First-principles data

We ran r²SCAN with HSE06 band edges on V_{Ca} in Ca₄SiN₄ [P2₁/c, monoclinic] (Wyck. 4e, frac. coords 0.35 0.65 0.23, defect's lowest-energy growth limit) and found that its defect formation energy of the +2 charge state for E_F at the valence band edge is 2.60 eV, its defect formation energy of the -1 charge state for E_F at the valence band edge is 4.56 eV and its defect formation energy of the -2 charge state for E_F at the valence band edge is 5.74 eV.
We ran r²SCAN+rVV10 with HSE06 band edges on Cr_{Te} in β-Tl₂TeO₃ (Δμ at the growth limit of lowest defect ΔH_f) and found that its defect formation energy of the +2 charge state for E_F at the valence band edge is -1.43 eV, its defect formation energy of the 0 charge state for E_F at the valence band edge is 1.70 eV, its defect formation energy of the -1 charge state for E_F at the valence band edge is 3.76 eV and its defect formation energy of the -2 charge state for E_F at the valence band edge is 6.26 eV.
When Al_{Zn} in ordered Mg₀.₅Zn₀.₅Se [P4̄m2, tetragonal] (Δμ at the growth limit of lowest defect ΔH_f) is calculated with r²SCAN+rVV10 with HSE06 band edges (remark: further charges may be stable), the defect formation energy of the +1 charge state for E_F at the valence band edge is -1.88 eV, the defect formation energy of the 0 charge state for E_F at the valence band edge is 1.02 eV and the defect formation energy of the -1 charge state for E_F at the valence band edge is 4.57 eV.
We ran r²SCAN with HSE06 band edges on Y_{Ta} in Ta₃N₅ [Cmcm, orthorhombic] (Wyckoff position 4c at (0, 0.2, 0.25), chemical potentials set by the host's decomposition phases) (remark: further charges may be stable) and found that its defect formation energy of the +4 charge state for E_F at the valence band edge is 1.15 eV, its defect formation energy of the +3 charge state for E_F at the valence band edge is 1.34 eV and its defect formation energy of the -2 charge state for E_F at the valence band edge is 5.11 eV.
We ran r²SCAN with HSE06 band edges on C_{P} in ordered BeGeAs₁.₅P₀.₅ [C2, monoclinic] (Δμ at the growth limit of lowest defect ΔH_f) and found that its defect formation energy of the 0 charge state for E_F at the valence band edge is 2.35 eV and its defect formation energy of the -1 charge state for E_F at the valence band edge is 2.38 eV.
When V_{Li} in LiAuF₄ [C2/c, monoclinic] (Δμ at the growth limit of lowest defect ΔH_f) is calculated with r²SCAN with HSE06 band edges (remark: further charges may be stable), the defect formation energy of the 0 charge state for E_F at the valence band edge is 0.96 eV and the defect formation energy of the -1 charge state for E_F at the valence band edge is 2.63 eV.
When Mg_{Bi} in Bi₆MgO₈(SO₄)₂ [C2, monoclinic] (growth environment most conducive to this defect, lattice site 4c (0.02, 0, 0.69)) is calculated with r²SCAN with HSE06 band edges (remark: further charges may be stable), the defect formation energy of the 0 charge state for E_F at the valence band edge is 1.84 eV and the defect formation energy of the -1 charge state for E_F at the valence band edge is 3.00 eV.
When C_{Sb} in Ca₅Al₂Sb₆ [Pbam, orthorhombic] (4g position, fractional coordinates 0.16, 0.82, 0, growth environment where the defect forms most readily) is calculated with r²SCAN+rVV10 with HSE06 band edges (remark: further charges may be stable), the defect formation energy of the -1 charge state for E_F at the valence band edge is 3.27 eV.
We ran r²SCAN with HSE06 band edges on Cl_{O} in thortveitite-type In₂Si₂O₇ (growth environment most conducive to this defect, lattice site 2c (0, 0, 0.5)) (remark: further charges may be stable) and found that its defect formation energy of the 0 charge state for E_F at the valence band edge is 3.85 eV.
When Scᵢ in Sc₁₁Nb₃O₂₄ [P1, triclinic] (Δμ at the growth limit of lowest defect ΔH_f) is calculated with r²SCAN with HSE06 band edges (remark: further charges may be stable), the defect formation energy of the +3 charge state for E_F at the valence band edge is -7.41 eV and the defect formation energy of the +2 charge state for E_F at the valence band edge is -3.73 eV.
We ran r²SCAN with HSE06 band edges on S_{Cd} in Ag₄CdSi₂S₇ [Cc, monoclinic] (Δμ at the growth limit of lowest defect ΔH_f) and found that its defect formation energy of the 0 charge state for E_F at the valence band edge is 1.17 eV, its defect formation energy of the -1 charge state for E_F at the valence band edge is 2.12 eV and its defect formation energy of the -2 charge state for E_F at the valence band edge is 3.54 eV.
We ran r²SCAN with HSE06 band edges on B on Ge's site in half-Heusler TiPtGe [F-43m] (in the growth that favours it most) (remark: further charges may be stable) and found that its defect formation energy of the -1 charge state for E_F at the valence band edge is 3.34 eV.
When Li on Zn's site in Zn2GaPN4 [I-4] (site 2c at 0 0.5 0.25, in equilibrium with the phases into which the crystal would decompose) is calculated with r²SCAN with HSE06 band edges (remark: further charges may be stable), the defect formation energy of the 0 charge state for E_F at the valence band edge is 2.21 eV and the defect formation energy of the -1 charge state for E_F at the valence band edge is 2.75 eV.
When Se_{S} in MoSeS [P6̄m2, hexagonal] (Δμ at the growth limit of lowest defect ΔH_f) is calculated with r²SCAN+rVV10 with HSE06 band edges, the defect formation energy of the 0 charge state for E_F at the valence band edge is -0.07 eV and the defect formation energy of the -1 charge state for E_F at the valence band edge is 1.47 eV.
When Mg_{Sb} in Mg₄Sb₂O₉ [P3̄c1, trigonal] (Δμ at the growth limit of lowest defect ΔH_f) is calculated with r²SCAN with HSE06 band edges (remark: further charges may be stable), the defect formation energy of the -2 charge state for E_F at the valence band edge is 9.38 eV and the defect formation energy of the -3 charge state for E_F at the valence band edge is 12.90 eV.
When Se_{P} in Ba₂In₅P₅ [Pnma, orthorhombic] (growth environment most conducive to this defect, lattice site 4c (0.38, 0.25, 0.51)) is calculated with r²SCAN+rVV10 with HSE06 band edges, the defect formation energy of the +1 charge state for E_F at the valence band edge is 0.64 eV, the defect formation energy of the 0 charge state for E_F at the valence band edge is 1.48 eV and the defect formation energy of the -1 charge state for E_F at the valence band edge is 2.60 eV.
When N_{Sn} in Ta₂RuPtSn₂ [I4̄2d, tetragonal] (Δμ at the growth limit of lowest defect ΔH_f) is calculated with r²SCAN with HSE06 band edges, the defect formation energy of the +1 charge state for E_F at the valence band edge is 5.87 eV, the defect formation energy of the 0 charge state for E_F at the valence band edge is 6.11 eV, the defect formation energy of the -1 charge state for E_F at the valence band edge is 6.50 eV, the defect formation energy of the -2 charge state for E_F at the valence band edge is 7.39 eV and the defect formation energy of the -3 charge state for E_F at the valence band edge is 8.45 eV.
When V_{O} in Bi₂O₂S [Pnnm, orthorhombic] (Δμ at the growth limit of lowest defect ΔH_f) is calculated with r²SCAN with HSE06 band edges (remark: further charges may be stable), the defect formation energy of the +2 charge state for E_F at the valence band edge is -1.85 eV and the defect formation energy of the 0 charge state for E_F at the valence band edge is 1.05 eV.
When V_{In} in normal spinel MgIn₂S₄ (Δμ at the growth limit of lowest defect ΔH_f) is calculated with r²SCAN with HSE06 band edges (remark: further charges may be stable), the defect formation energy of the +3 charge state for E_F at the valence band edge is 0.29 eV, the defect formation energy of the +2 charge state for E_F at the valence band edge is 0.91 eV, the defect formation energy of the +1 charge state for E_F at the valence band edge is 1.66 eV, the defect formation energy of the -1 charge state for E_F at the valence band edge is 4.45 eV and the defect formation energy of the -3 charge state for E_F at the valence band edge is 7.86 eV.
We ran r²SCAN+rVV10 with HSE06 band edges on Al_{Mg} in ordered Mg₀.₅Cd₀.₅Te₀.₇₅Se₀.₂₅ [C2, monoclinic] (Δμ at the growth limit of lowest defect ΔH_f) and found that its defect formation energy of the +1 charge state for E_F at the valence band edge is -1.30 eV, its defect formation energy of the 0 charge state for E_F at the valence band edge is 0.99 eV and its defect formation energy of the -1 charge state for E_F at the valence band edge is 3.77 eV.
When O_{S} in tungstenite (WS₂) [P6₃/mmc, hexagonal] (Δμ at the growth limit of lowest defect ΔH_f) is calculated with r²SCAN+rVV10 with HSE06 band edges, the defect formation energy of the 0 charge state for E_F at the valence band edge is 0.46 eV.
When Mg_{Cd} in ordered Mg₀.₇₅Cd₀.₂₅Te [P4̄m2, tetragonal] (Δμ at the growth limit of lowest defect ΔH_f) is calculated with r²SCAN+rVV10 with HSE06 band edges, the defect formation energy of the +2 charge state for E_F at the valence band edge is 0.70 eV and the defect formation energy of the 0 charge state for E_F at the valence band edge is -0.03 eV.
We ran r²SCAN+rVV10 with HSE06 band edges on O_{As} in K₃BAs₂ [C2/c, monoclinic] (Δμ at the growth limit of lowest defect ΔH_f) and found that its defect formation energy of the +1 charge state for E_F at the valence band edge is -0.25 eV, its defect formation energy of the 0 charge state for E_F at the valence band edge is 1.46 eV and its defect formation energy of the -1 charge state for E_F at the valence band edge is 3.39 eV.
We ran r²SCAN with HSE06 band edges on Zn_{Ti} in ZnTiF₆ [R3̄, rhombohedral] (Δμ at the growth limit of lowest defect ΔH_f) (remark: further charges may be stable) and found that its defect formation energy of the -1 charge state for E_F at the valence band edge is 4.51 eV and its defect formation energy of the -2 charge state for E_F at the valence band edge is 8.60 eV.